Computed values

MACE-MPA-0 (machine-learned potential) gives rock-salt TmAs [Fm-3m] a cell volume (Z = 4) of 190.3 Å³.